| compound | symmetry | theory | result |
|---|---|---|---|
| Cs1 Dy1 Se3 Zn1 | Cmcm | r²SCAN+rVV10 | electron m* (∥ a) 0.26 m_0; electron effective mass along c 1.3 m_0; effective electron mass in the b direction 2.2 m_0 |
| Ba1 Mg2 Se4 Zn1 | Cmcm | r²SCAN+rVV10 | electron m* (∥ a) 0.34 m_0; electron effective mass along c 0.84 m_0; effective electron mass in the b direction 0.98 m_0 |
| Ba1 Eu1 H2 I2 | P4mm | r²SCAN+rVV10 | conduction-band effective mass parallel to the ab plane 0.44 m_0; electron effective mass along c 0.52 m_0 |
| Br6 Pb1 Rb2 Sn1 | P2_1/c | r²SCAN+rVV10 | electron m* (∥ a) 0.28 m_0; effective electron mass in the b direction 0.35 m_0; effective electron mass along c* 1.8 m_0 |
| Br1 F1 Zn1 | P2_1/c | r²SCAN+rVV10 | effective electron mass at 16° to the [10−1] direction 0.36 m_0; effective electron mass at 9° to the [101] direction 0.41 m_0; effective electron mass in the b direction 0.49 m_0 |
| As1 Fe1 Se1 | P2_1 | r²SCAN | effective electron mass at 13° to the a direction 3.4 m_0; electron m* at 13° relative to the a–b plane normal 4.0 m_0; effective electron mass in the b direction 4.5 m_0 |
| Cl6 Na2 Pb1 | R-3 | r²SCAN+rVV10 | conduction-band effective mass parallel to the ab plane 2.4 m_0; electron effective mass along c 1.4 m_0 |
| B2 Ge1 Ni1 O6 | R-3 | r²SCAN+U | conduction-band effective mass parallel to the ab plane 7.2 m_0; electron effective mass along c 6.0 m_0 |
| C9H6O3W | P2_1/m | r²SCAN+rVV10 | effective electron mass at 20° to the [10−1] direction 1.7 m_0; effective electron mass in the b direction 2.2 m_0; effective electron mass at 13° to the [101] direction 4.1 m_0 |
| C13H16O3 | P2_1 | r²SCAN+rVV10 | electron m* (∥ a) 5.3 m_0 |
| BaSeO3 | R3c | r²SCAN | conduction-band effective mass parallel to the ab plane 1.0 m_0; electron effective mass along c 0.89 m_0 |
| AgO | I41/a | r²SCAN | conduction-band effective mass parallel to the ab plane 3.3 m_0; electron effective mass along c 0.39 m_0 |